First-principles data

With DFT (r2SCAN), we obtain for MgRh2Zn2 (space group P4/mbm) an ε″ (interband, 0.5 eV) of 59, an ε″ (interband, 0.75 eV) of 55, an ε″ (interband, 1 eV) of 44, an ε″ (interband, 1.25 eV) of 31, an ε″ (interband, 1.5 eV) of 23 and an ε″ (interband, 2 eV) of 17.

With DFT-PBEsol, we obtain for rhombohedral InAl₂BAs₄ (space group R3m, No. 160) a formation energy from the elements of -0.06 eV per atom.